Calculated properties

In2AlP2Sb (Imm2) | PET-OMat-S (machine-learned potential) | unit-cell volume (Z = 2): 329.7 Å³
Fe2Mo3O12 (Pbcn) | r²SCAN+U | unit-cell volume (Z = 4): 1127 Å³
PbSiGe2 (Cm) | DFT-LDA | unit-cell volume (24 atoms): 588.5 Å³
barium gallate (I41/a) | HISS+SOC | unit-cell volume (28 atoms): 386.2 Å³
Hf3SiO8 (P-43m) | r2SCAN meta-GGA | unit-cell volume: 124.9 Å³ | number of atoms in the cell: 12 | volume per atom: 10.41 Å³
Al4Ni3 (C2/m) | EAM (force field) | unit-cell volume (Z = 2): 194.6 Å³ | volume per atom: 13.90 Å³
silver indium diselenide (Pmn21) | r2SCAN meta-GGA | unit-cell volume (8 atoms): 227.1 Å³
Zr2Sc4N3S3 (C2/c) | r2SCAN meta-GGA | unit-cell volume (48 atoms): 697.4 Å³
HgMoB (Imma) | PBE0 | unit-cell volume (12 atoms): 171.5 Å³ | volume per atom: 14.29 Å³
B2 nickel monoaluminide | rev-vdW-DF2 | unit-cell volume: 23.85 Å³ | number of atoms in the cell: 2
YLiS2 (Pnma) | r2SCAN meta-GGA | unit-cell volume (16 atoms): 328.5 Å³
Na3Ca3Sb2Bi (P-62m) | HSE06 hybrid DFT | unit-cell volume (Z = 1): 265.4 Å³
zinc sulphide (P6222) | HSE06+D3(BJ) | unit-cell volume: 103.6 Å³ | number of atoms in the cell: 6
Rb5CsCl2Br4 (C2/m) | r²SCAN+D3(BJ) | unit-cell volume (24 atoms): 955.1 Å³
Cr2CoCuTe6 (I41/amd) | r²SCAN+rVV10 | unit-cell volume: 1943 Å³ | number of formula units Z: 8
Bi4Ga4CdS (R3m) | PET-OMAD-S (machine-learned potential) | unit-cell volume (hexagonal axes): 908.2 Å³ | number of atoms in the cell: 30
Cd3Zn2Se2Te3 (R3m) | r2SCAN meta-GGA | unit-cell volume (hexagonal axes): 898.3 Å³ | number of formula units Z: 3
ReWCaKO8 (I41/a) | r2SCAN meta-GGA | unit-cell volume: 1432 Å³ | number of atoms in the cell: 96
InMnTi2 (Cmmm) | MACE-MPA-0 (machine-learned potential) (remark: doubtful: it relaxed to a cell whose proportions differ from the given one's by over 8%) | unit-cell volume (Z = 2): 129.2 Å³
TiHfSr2O6 (Amm2) | DFT-LDA | unit-cell volume (20 atoms): 251.9 Å³
Al4PtNi (P4/mmm) | HSE06 hybrid DFT | unit-cell volume (Z = 1): 96.37 Å³ | volume per atom: 16.06 Å³
Y4GeTe4 (P-3m1) | r²SCAN+rVV10 | unit-cell volume (9 atoms): 281.2 Å³
NiGd2P2 (P63/mmc) | PBE+U | unit-cell volume (10 atoms): 198.3 Å³
antimony telluroiodide (P3m1) | PET-OMat-S+D3(BJ) (machine-learned potential) | unit-cell volume: 106.2 Å³ | number of atoms in the cell: 3